Simulation summary

formula; symmetry; method; result
CsTaCl6; C2/m; DFT (PBEsol); "unit cell volume (16 atoms) 512.3 Å³; volume per atom 32.02 Å³"
rhombohedral AgAsBa2; R-3m, #166; HSE06 hybrid DFT; "unit cell volume (hexagonal axes, Z = 3) 494.4 Å³; volume per atom 41.20 Å³"
cubic B6Si; Pm-3m, #221; r2SCAN+D4; "unit cell volume (7 atoms) 69.79 Å³; volume per atom 9.970 Å³"
Cr6CN; P-1; r2SCAN meta-GGA; "unit cell volume 90.08 Å³; number of formula units Z 1"
La4NiSn3; Pmm2; r2SCAN meta-GGA; unit cell volume (Z = 1) 242.3 Å³
orthorhombic InMg2Zn; Cmmm, #65; DFT-LDA; unit cell volume (Z = 2) 153.6 Å³
monoclinic GaInS2Se; Cm, #8; r2SCAN meta-GGA; "unit cell volume 252.3 Å³; number of atoms in the cell 10"
hexagonal NiP2W; P6_3/mmc, #194; PET-OMat-S (machine-learned potential); "unit cell volume 109.2 Å³; number of formula units Z 2; volume per atom 13.65 Å³"
trigonal Bi2O8SiSr; P-3, #147; PET-OMAD-S (machine-learned potential); "unit cell volume 164.5 Å³; number of formula units Z 1"
trigonal AsBrCd2; P3m1, #156; DFT (PBEsol); unit cell volume (4 atoms) 121.9 Å³
monoclinic CdGe2Na2S6; Cc, #9; optB86b-vdW; unit cell volume (44 atoms) 1057 Å³
HfLi2Au2Hg; Cm; HSE06 hybrid DFT; "unit cell volume 215.0 Å³; number of formula units Z 2; volume per atom 17.92 Å³"